MnOSSr in No. 36
functional: r2SCAN meta-GGA
bulk-to-shear modulus ratio: 2.18
compressional wave velocity: 5.14 km s⁻¹
transverse wave speed cT: 2.74 km s⁻¹
average speed of sound: 3.06 km s⁻¹
Debye temperature TD: 335 K
amorphous limit of the lattice thermal conductivity: 0.80 W m-1 K-1

AuNiSn₄Sr₂ in No. 38
functional: r2SCAN meta-GGA
remark: metallic, and in good metals electrons carry most of the heat
bulk-to-shear modulus ratio: 2.06
compressional wave velocity: 3.68 km s⁻¹
transverse wave speed cT: 2.00 km s⁻¹
average speed of sound: 2.23 km s⁻¹
Debye temperature TD: 224 K
amorphous limit of the lattice thermal conductivity: 0.49 W m-1 K-1

Ca₂CuSi₃Zn₄ in No. 115
functional: r2SCAN meta-GGA
remark: metallic, and in good metals electrons carry most of the heat
bulk-to-shear modulus ratio: 2.03
compressional wave velocity: 5.32 km s⁻¹
transverse wave speed cT: 2.90 km s⁻¹
average speed of sound: 3.24 km s⁻¹
Debye temperature TD: 372 K
amorphous limit of the lattice thermal conductivity: 0.92 W m-1 K-1

Ir₂PbY₅ in No. 140
functional: r2SCAN meta-GGA
remark: metallic, and in good metals electrons carry most of the heat
bulk-to-shear modulus ratio: 2.88
compressional wave velocity: 3.37 km s⁻¹
transverse wave speed cT: 1.64 km s⁻¹
average speed of sound: 1.84 km s⁻¹
Debye temperature TD: 186 K
amorphous limit of the lattice thermal conductivity: 0.42 W m-1 K-1